r2SCAN with HSE06 band edges predicts that N vacancy in Zr3N4 [Pnma] (site 4c at 0.01 0.25 0.77) (remark: further charges may be stable) has an E$_{ZPL}$ (hole capture, initial charge +2) of 1.18 eV, a reorganization energy for hole capture by the q = +2 defect of 0.45 eV, a mean phonon energy of the q → q + 1 hole-capture transition with q = +2 of 50 meV, a Huang–Rhys factor S (lower bound, hole capture, q = +2) of 9.0, a classical energy barrier for hole capture by multiphonon emission at charge +2 of 0.29 eV and a luminescence band maximum for radiative capture of a hole by the defect with charge +2 of 0.72 eV.
PET-OMat-S (machine-learned potential) gives GaInSc$_{4}$N$_{6}$ [P2/m] (remark: without LO-TO splitting) a maximum zone-center phonon frequency (no LO-TO splitting) of 633 1/cm.
r²SCAN gives Pt$_{9}$MnTi$_{2}$ [P4/mmm] a modulus of the Mn atomic spin moment with SO coupling of 4.21 μB.
r²SCAN gives AgPdLu$_{2}$ [P4/mmm] (+1.5% uniaxial strain along [110], other dimensions held) a softest optical mode frequency at q = 0 (negative if unstable) of 63.31 1/cm.